Simulation summary

| Compound | Space group | Case | Theory | Remark | Result |
|---|---|---|---|---|---|
| LiBa2Sb3 (lithium barium antimonide) | I4mm | - | r²SCAN+rVV10, for the best-conducting or the mean polarisation | - | lowest plasmon energy (best-conducting or mean polarization) 2.18 eV |
| Zr6RuTe2 (zirconium ruthenium telluride) | P-62m | - | r²SCAN+rVV10, for the best-conducting or the mean polarisation | above a zero of ε1 at 1.98 eV that is too damped to count | lowest plasmon energy (best-conducting or mean polarization) 18.08 eV |
| Sr2Re2O3N3 | R-3m | - | r²SCAN, for the best-conducting or the mean polarisation | - | lowest plasmon energy (best-conducting or mean polarization) 2.67 eV |
| YCuSi2 (yttrium copper silicide) | Cmcm | - | r²SCAN, for the best-conducting or the mean polarisation | - | lowest plasmon energy (best-conducting or mean polarization) 16.47 eV |
| MgHgPb intermetallic | I4mm | - | r²SCAN, for the best-conducting or the mean polarisation | - | lowest plasmon energy (best-conducting or mean polarization) 10.67 eV |
| AgBr2 (silver bromide) | C2/m | wavelength: 700, thickness: 10 | r²SCAN, for the best-conducting or the mean polarisation | - | lowest plasmon energy (best-conducting or mean polarization) 3.04 eV; photon energy at which the interband ε_2 reaches 1 for the best-conducting or the mean polarization 1.00 eV |
| O3-sodium titanium disulfide | - | - | r²SCAN, for the best-conducting or the mean polarisation | above a zero of ε1 at 0.20 eV that is too damped to count | lowest plasmon energy (best-conducting or mean polarization) 1.37 eV |
| PdCdSb | F-43m | - | r²SCAN, for the best-conducting or the mean polarisation | above a zero of ε1 at 1.78 eV that is too damped to count | lowest plasmon energy (best-conducting or mean polarization) 12.28 eV |
| Mg3Al6Pb2C5 (magnesium aluminum lead carbide) | P-3m1 | wavelength: 633, thickness: 10 | r²SCAN+rVV10, for the best-conducting or the mean polarisation | - | lowest plasmon energy (best-conducting or mean polarization) 1.78 eV; photon energy at which the interband ε_2 reaches 1 for the best-conducting or the mean polarization 0.55 eV |
| RbKSn4 intermetallic | Imm2 | - | r²SCAN, for the best-conducting or the mean polarisation | above a zero of ε1 at 0.65 eV that is too damped to count | lowest plasmon energy (best-conducting or mean polarization) 11.05 eV |
| CaScCo4Si4 (calcium scandium cobalt silicide) | P4/mmm | - | r²SCAN, for the best-conducting or the mean polarisation | - | lowest plasmon energy (best-conducting or mean polarization) 2.09 eV |
| FeB-type YPt | - | - | r²SCAN, for the best-conducting or the mean polarisation | above a zero of ε1 at 1.90 eV that is too damped to count | lowest plasmon energy (best-conducting or mean polarization) 12.60 eV |
| Li6Hg intermetallic | R-3 | - | r²SCAN, for the best-conducting or the mean polarisation | - | lowest plasmon energy (best-conducting or mean polarization) 7.30 eV |
| CaIn2Te (calcium indium telluride) | P4/mmm | - | r²SCAN+rVV10, for the best-conducting or the mean polarisation | - | lowest plasmon energy (best-conducting or mean polarization) 12.86 eV |
| TiTeSe | P-3m1 | - | r²SCAN, for the best-conducting or the mean polarisation | - | lowest plasmon energy (best-conducting or mean polarization) 6.39 eV |
| TlBa2TeO6 | Fm-3m | wavelength: 633, thickness: 200 | PBEsol, for the best-conducting or the mean polarisation | - | lowest plasmon energy (best-conducting or mean polarization) 1.11 eV; photon energy at which the interband ε_2 reaches 1 for the best-conducting or the mean polarization 1.12 eV |
| Ca2In | Pnma | - | r²SCAN+rVV10, for the best-conducting or the mean polarisation | above a zero of ε1 at 0.79 eV that is too damped to count | lowest plasmon energy (best-conducting or mean polarization) 10.82 eV |
| MgPdZn intermetallic | P4/nmm | wavelength: 800, thickness: 10 | PBEsol, for the best-conducting or the mean polarisation | above a zero of ε1 at 7.27 eV that is too damped to count | lowest plasmon energy (best-conducting or mean polarization) 10.73 eV |
| ScRh4Ir intermetallic | C2/m | - | r²SCAN, for the best-conducting or the mean polarisation | - | lowest plasmon energy (best-conducting or mean polarization) 9.77 eV |
| Ac2GeTe7 | Cmm2 | wavelength: 633, thickness: 10 | r²SCAN, for the best-conducting or the mean polarisation | - | lowest plasmon energy (best-conducting or mean polarization) 2.42 eV |
| Li3Ge (lithium germanide) | Fm-3m | wavelength: 633, thickness: 10 | PBEsol, for the best-conducting or the mean polarisation | - | lowest plasmon energy (best-conducting or mean polarization) 2.17 eV |
| Rh3Te4 (rhodium telluride) | C2/m | - | r²SCAN, for the best-conducting or the mean polarisation | - | lowest plasmon energy (best-conducting or mean polarization) 20.06 eV |
| BaPtAl2 intermetallic | Cmcm | - | r²SCAN, for the best-conducting or the mean polarisation | - | lowest plasmon energy (best-conducting or mean polarization) 11.75 eV |
| BaCu2Al2 intermetallic | I4/mmm | wavelength: 555, thickness: 10 | PBEsol, for the best-conducting or the mean polarisation | - | lowest plasmon energy (best-conducting or mean polarization) 11.04 eV |
| Na23Ba6B30 (sodium barium boride) | P4/mmm | wavelength: 800, thickness: 10 | r²SCAN, for the best-conducting or the mean polarisation | - | lowest plasmon energy (best-conducting or mean polarization) 2.40 eV |
| ZrGeSb | Pnma | wavelength: 633, thickness: 10 | PBEsol, for the best-conducting or the mean polarisation | - | lowest plasmon energy (best-conducting or mean polarization) 16.94 eV |
| Ir2ZnGe3 (iridium zinc germanide) | Pn-3m | - | r²SCAN, for the best-conducting or the mean polarisation | - | lowest plasmon energy (best-conducting or mean polarization) 21.52 eV |
| SrHf3S6 (strontium hafnium sulfide) | C2/m | - | r²SCAN, for the best-conducting or the mean polarisation | - | lowest plasmon energy (best-conducting or mean polarization) 1.67 eV |
| BaCu2As2 | I4/mmm | wavelength: 555, thickness: 10 | PBEsol, for the best-conducting or the mean polarisation | above a zero of ε1 at 1.35 eV that is too damped to count | lowest plasmon energy (best-conducting or mean polarization) 12.42 eV |
| Nb3GaB5 (niobium gallium boride) | P-62m | - | r²SCAN, for the best-conducting or the mean polarisation | - | lowest plasmon energy (best-conducting or mean polarization) 22.58 eV |
| Zr4HCl4 | R3m | - | r²SCAN, for the best-conducting or the mean polarisation | - | lowest plasmon energy (best-conducting or mean polarization) 20.19 eV |
| In3Te (indium telluride) | Pm-3m | - | r²SCAN+rVV10, for the best-conducting or the mean polarisation | - | lowest plasmon energy (best-conducting or mean polarization) 11.84 eV |